DFT results

formula  theory  remark  result
amorphous aluminum lanthanum oxide (Al0.89La0.11O1.5)  r2SCAN+rVV10  a learned potential made the glass  vibrational specific heat (harmonic, T = 100 K) 0.204 J g⁻¹ K⁻¹; vibrational specific heat (harmonic, T = 150 K) 0.346 J g⁻¹ K⁻¹; vibrational specific heat (harmonic, T = 200 K) 0.471 J g⁻¹ K⁻¹; vibrational specific heat (harmonic, T = 250 K) 0.574 J g⁻¹ K⁻¹; vibrational specific heat (harmonic, T = 300 K) 0.654 J g⁻¹ K⁻¹; vibrational specific heat (harmonic, T = 400 K) 0.765 J g⁻¹ K⁻¹
amorphous Si-B-O-N (cation ratio Si:B = 61:39, N/(N+O) = 0.32)  r2SCAN+rVV10  a learned potential made the glass  vibrational specific heat (harmonic, T = 500 K) 1.05 J g⁻¹ K⁻¹; vibrational specific heat (harmonic, T = 600 K) 1.13 J g⁻¹ K⁻¹
amorphous Si–Sb–Te–Se (27 at.% Si, 28 at.% Sb, 10 at.% Te and 35 at.% Se)  r2SCAN+rVV10  a learned potential made the glass  vibrational specific heat (harmonic, T = 500 K) 0.294 J g⁻¹ K⁻¹; vibrational specific heat (harmonic, T = 600 K) 0.297 J g⁻¹ K⁻¹
amorphous In-Sn-O (cation ratio In:Sn = 88:12)  r2SCAN+rVV10  a learned potential made the glass  vibrational specific heat (harmonic, T = 100 K) 0.164 J g⁻¹ K⁻¹; vibrational specific heat (harmonic, T = 150 K) 0.237 J g⁻¹ K⁻¹; vibrational specific heat (harmonic, T = 200 K) 0.292 J g⁻¹ K⁻¹; vibrational specific heat (harmonic, T = 250 K) 0.332 J g⁻¹ K⁻¹; vibrational specific heat (harmonic, T = 300 K) 0.361 J g⁻¹ K⁻¹; vibrational specific heat (harmonic, T = 400 K) 0.396 J g⁻¹ K⁻¹
amorphous tin zirconium zinc oxide (Zr/(Sn+Zr+Zn) = 0.14, Zn/(Sn+Zr+Zn) = 0.06)  r2SCAN+rVV10  a learned potential made the glass  vibrational specific heat (harmonic, T = 500 K) 0.458 J g⁻¹ K⁻¹; vibrational specific heat (harmonic, T = 600 K) 0.474 J g⁻¹ K⁻¹
amorphous LaPbHfBiOx (La:Pb:Hf:Bi = 50:19:17:14)  r2SCAN+rVV10  a learned potential made the glass  vibrational specific heat (harmonic, T = 100 K) 0.146 J g⁻¹ K⁻¹; vibrational specific heat (harmonic, T = 150 K) 0.199 J g⁻¹ K⁻¹; vibrational specific heat (harmonic, T = 200 K) 0.234 J g⁻¹ K⁻¹; vibrational specific heat (harmonic, T = 250 K) 0.258 J g⁻¹ K⁻¹; vibrational specific heat (harmonic, T = 300 K) 0.274 J g⁻¹ K⁻¹; vibrational specific heat (harmonic, T = 400 K) 0.293 J g⁻¹ K⁻¹
amorphous Ge–Te–Se (44 at.% Ge, 28 at.% Te and 28 at.% Se)  r2SCAN+rVV10  a learned potential made the glass  vibrational specific heat (harmonic, T = 500 K) 0.274 J g⁻¹ K⁻¹; vibrational specific heat (harmonic, T = 600 K) 0.275 J g⁻¹ K⁻¹
amorphous Zr91Hf9 oxide  r2SCAN+rVV10  a learned potential made the glass  vibrational specific heat (harmonic, T = 100 K) 0.165 J g⁻¹ K⁻¹; vibrational specific heat (harmonic, T = 150 K) 0.262 J g⁻¹ K⁻¹; vibrational specific heat (harmonic, T = 200 K) 0.338 J g⁻¹ K⁻¹; vibrational specific heat (harmonic, T = 250 K) 0.393 J g⁻¹ K⁻¹; vibrational specific heat (harmonic, T = 300 K) 0.433 J g⁻¹ K⁻¹; vibrational specific heat (harmonic, T = 400 K) 0.483 J g⁻¹ K⁻¹